* Mg6Ni2In in Immm: r²SCAN real permittivity ε′ at 633 nm -11, imaginary permittivity ε″ at 633 nm 24
* Cs3Ag2PdBr9 in P-3m1: r2SCAN+rVV10 real permittivity ε′ at 633 nm -1.5, imaginary permittivity ε″ at 633 nm 3.1